DFT results

Q: What does MACE-MPA-0 (machine-learned potential) give for CoCuSi2 [Pmc21]?
A: The cell volume V is 98.43 Å³ and the number of atoms in the cell is 8.

Q: What does SevenNet-l3i5 (machine-learned potential) give for Pb3Sn2O7 [I4/mmm]?
A: The cell volume V is 359.9 Å³ and the number of formula units Z is 2.

Task: estimate the MACE-MPA-0 (a learned potential that was trained on PBE), at its own relaxed structure and not DFT's result for FeB-type YNi.
Answer: cell volume V 162.2 Å³ and number of formula units Z 4

Q: What does r2SCAN meta-GGA give for RhNiIn2 [P4/mmm]?
A: The cell volume V (Z = 1) is 63.68 Å³ and the volume per atom is 15.92 Å³.

Q: What does GGA-PBEsol give for Na2TaNbO6 [R3]?
A: The cell volume V (hexagonal axes) is 356.7 Å³, the number of formula units Z is 3 and the volume per atom is 11.89 Å³.

Q: What does rev-vdW-DF2 give for VW2S6 [Cm]?
A: The cell volume V (Z = 2) is 314.3 Å³.

Task: estimate the r2SCAN meta-GGA result for NaAgCuF6 [C2/c].
Answer: cell volume V (Z = 4) 454.7 Å³

Task: estimate the r2SCAN meta-GGA result for Eu3PaO6 [R-3].
Answer: cell volume V (hexagonal axes) 1021 Å³, number of atoms in the cell 60 and volume per atom 17.02 Å³

Q: What does CHGNet 0.3.0 (machine-learned potential) give for Ti [Fm-3m]?
A: The cell volume V is 69.75 Å³ and the number of atoms in the cell is 4.

Q: What does r2SCAN meta-GGA give for Na2CaGeCl6 [R3]?
A: The cell volume V (hexagonal axes, Z = 3) is 770.8 Å³.

Q: What does HSE06 hybrid DFT give for ordered SrLuCuSe1.5S1.5 [Cm]?
A: The cell volume V (24 atoms) is 543.6 Å³ and the volume per atom is 22.65 Å³.

Task: estimate the r2SCAN meta-GGA result for Zr3Ti3Mo4Te3Se7S10 [P3].
Answer: cell volume V 720.6 Å³ and number of formula units Z 1

Q: What does HSE06 hybrid DFT give for ErAuAg4 [F-43m] (remark: not the ground state)?
A: The cell volume V (Z = 4) is 475.9 Å³.

Q: What does GGA-PBEsol give for Li3NdBi2 [P-3m1]?
A: The cell volume V (6 atoms) is 138.3 Å³.

Q: What does HSE06 hybrid DFT give for CaSiAs2 [I-42d]?
A: The cell volume V is 387.0 Å³ and the number of formula units Z is 4.

Q: What does r2SCAN meta-GGA give for Ru2PdSi2 [P4/mbm]?
A: The cell volume V is 133.2 Å³ and the number of formula units Z is 2.

Task: estimate the PET-OMat-S (machine-learned potential) result for In6PSb5 [C222].
Answer: cell volume V 832.0 Å³ and number of atoms in the cell 24

Task: estimate the GGA-PBEsol result for Au2Pd3NiIn2 [Amm2].
Answer: cell volume V (16 atoms) 253.3 Å³

Task: estimate the r2SCAN meta-GGA result for Ti2AlN [R-3m].
Answer: cell volume V (hexagonal axes) 158.2 Å³ and number of atoms in the cell 12

Q: What does OFR2 give for Pt2Au3 [R-3m]?
A: The cell volume V (hexagonal axes) is 243.7 Å³ and the number of formula units Z is 3.

Q: What does PET-OMAD-S+D3(BJ) (machine-learned potential) give for BaSrMgAs2 [Cmc21]?
A: The cell volume V (20 atoms) is 564.3 Å³.

Q: What does optB86b-vdW give for Ta2PdS6 [C2/m]?
A: The cell volume V is 348.5 Å³, the number of atoms in the cell is 18 and the volume per atom is 19.36 Å³.

Task: estimate the MACE-MPA-0 (a learned potential that was trained on PBE), at its own relaxed structure and not DFT's result for pyrite-type NiS2.
Answer: cell volume V (Z = 4) 176.9 Å³

Task: estimate the HSE06 hybrid DFT result for CuAgZnSiSTe3 [P1].
Answer: cell volume V (8 atoms) 208.2 Å³